| formula | space group | system | theory | remark | result |
|---|---|---|---|---|---|
| ordered Cd$_{0.6}$Zn$_{0.4}$S$_{0.6}$Te$_{0.4}$(010) | Cm | 4.2 Å film | r²SCAN | - | surface energy per unit area 0.3 J/m² |
| K2GdBr5 | Pnma | - | an estimate of Ce³⁺'s light (r2SCAN+U ΔSCF and a learned potential's force constants, scaled to measurement) | - | estimated E$_{em}$ (Ce³⁺, 5d→4f) 3.48 eV |
| cubic Zn$_2$Ti$_3$O$_8$ | - | F substitutional on O, site 24e at 0.11 0.14 0.39 | r2SCAN with HSE06 band edges | further charges may be stable | (+1/0) donor level above the valence band 3.87 eV; (+1/0) donor level below the conduction band 0.55 eV |
| Ag-Au-Ga compound Ag$_2$AuGa | P4/mmm | - | r²SCAN | - | unscreened Drude plasma energy 8.25 eV; smallest principal value of unscreened ħω_p 7.87 eV; plasmonic figure of merit −ε′/ε″ at 633 nm 1.8; fraction of incident sunlight absorbed by an opaque specimen 19 %; daylight transmittance of a 10 nm film 32 %; spectral extent of optical hyperbolicity 0.00 eV |
| Sc6SbP2S3 | C2/m | - | r²SCAN | - | average Bader charge of Sc 1.66 e; average Bader charge of Sb -1.53 e; average Bader charge of P -1.90 e; average Bader charge of S -1.54 e |
| Ba$_2$ZnRhO$_6$ (barium zinc rhodium oxide) | Fm$\bar{3}$m | - | r²SCAN | - | Θ$_{CW}$ -203 K |
| KCu$_3$F$_8$ (potassium copper fluoride) | C2/m | - | r2SCAN shifted to the HSE06 gap | - | calculated optical absorption onset relative to E$_g$ 0.04 eV; energy at which direct absorption first reaches 10 per micrometre 3.07 eV; absorption coefficient at 589 nm from direct transitions 0.00 per μm; ideal solar cell efficiency η (thickness L = 0.5 μm, direct absorption) 7.4 % |
| La2Au4Ga3Sn | P-4m2 | - | r²SCAN | - | PDOS(E$_F$) of lanthanum 5d orbitals per eV per atom of La 0.82; PDOS(E$_F$) of lanthanum 4f orbitals per eV per atom of La 0.11; PDOS(E$_F$) of gold 5d orbitals per eV per atom of Au 0.11; PDOS(E$_F$) of gallium 4s orbitals per eV per atom of Ga 0.063; PDOS(E$_F$) of gallium 4p orbitals per eV per atom of Ga 0.45; PDOS(E$_F$) of tin 5s orbitals per eV per atom of Sn 0.057 |
| AgAl5S8 | F-43m | interstitial H | the study of a defect in HSE06 (with r2SCAN's lattice and size correction) | - | depth of the defect donor level from the conduction band edge (HSE06 hybrid functional) 0.99 eV; E$_A$ − E$_{VBM}$ of the defect (HSE06) 1.38 eV; HSE06-calculated depth ΔE of the deepest defect level from the closer of E$_c$ and E$_v$ 0.99 eV; formation energy of interstitial H⁺ at the valence band maximum (HSE06, relative to H$_2$ gas) 0.74 eV |
| Ba$_3$In$_2$O$_6$ (barium indium oxide) | I4/mmm | Ba monovacancy, site 4e at 0 0 0.18 | r2SCAN with HSE06 band edges | further charges may be stable | number of unpaired electrons per defect of charge -1 1; number of unpaired electrons per defect of charge -2 0.00 |
| Na$_2$LiInBr$_6$ (sodium lithium indium bromide) | R3 | - | LDA | - | mean atomic volume 27 Å³ per atom |
| CrMnAs (chromium manganese arsenide) | P4/nmm | - | r2SCAN + SOC | - | MCA constant 0.80 MJ/m³; E$_{MCA}$ 0.12 meV per magnetic atom |
| Y$_2$PdGe (yttrium palladium germanide) | P2$_1$/m | (010)-oriented surface, 12.8 Å film | LDA | - | density of states within about 0.2 eV of the Fermi energy 0.466 states/eV per atom |
| K3NaNb4O12 | Im-3m | -2.4% biaxial strain in the (111) plane | r²SCAN | doubtful: the result may have an error that comes from the set-up or the analysis | average electron effective mass 0.41 m_0 |
| Ba$_4$Ir$_3$O$_{10}$ (barium iridium oxide) | Cmce | - | r²SCAN | - | incompressibility 108 GPa |
| BaMo$_2$O$_4$(PO$_4$)$_2$ | P2$_1$/c | - | r²SCAN | without LO-TO splitting | ω$_{max}$(Γ) 1133 1/cm |